According to r²SCAN+D3(BJ), SiSbTe3 (R-3) has a cell volume V (hexagonal axes, Z = 6) of 971.0 Å³ and a volume per atom of 32.37 Å³.

At the revPBE level, Magnéli phase V5O9 (P-1, triclinic) shows a cell volume V of 290.4 Å³, a number of atoms in the cell of 28 and a volume per atom of 10.37 Å³.

At the DFT (r2SCAN) level, Y2Co2Al (Immm) shows a cell volume V (Z = 2) of 191.2 Å³.

At the rev-vdW-DF2 level, SnC5Si2 (I-4) shows a cell volume V (Z = 2) of 166.6 Å³.

According to r²SCAN+rVV10, NaGaGeO4 (I-4, tetragonal) has a cell volume V (Z = 2) of 195.0 Å³.

At the PET-OMAD-S (machine-learned potential) level, Al3Ge (Pm-3m) shows a cell volume V (Z = 1) of 66.10 Å³.

At the r²SCAN+rVV10 level, Ta2Au (C2/m, monoclinic) shows a cell volume V (12 atoms) of 210.8 Å³ and a volume per atom of 17.57 Å³.

According to DFT (PBEsol), H-phase Ti2CS has a cell volume V (8 atoms) of 96.98 Å³ and a volume per atom of 12.12 Å³.

At the DFT (r2SCAN) level, palladium sulfide (P6_3/mmc, hexagonal) shows a cell volume V of 65.01 Å³ and a number of atoms in the cell of 4.

At the DFT (PBEsol) level, NaLiTa2O6 (R3) shows a cell volume V (hexagonal axes) of 339.9 Å³ and a number of formula units Z of 3.

According to CHGNet 0.3.0 (machine-learned potential), Ba3SrNi2P2O12 (P-4m2) has a cell volume V of 239.9 Å³, a number of atoms in the cell of 20 and a volume per atom of 12.00 Å³.

According to DFT (r2SCAN), CsMo3S3 (P6_3/m, hexagonal) has a cell volume V of 340.1 Å³, a number of formula units Z of 2 and a volume per atom of 24.30 Å³.